Calculated properties

formula  space group  functional  calculated E_gap [eV]
rhombohedral Al2O6SrTi  #148  DFT-PBEsol  3.32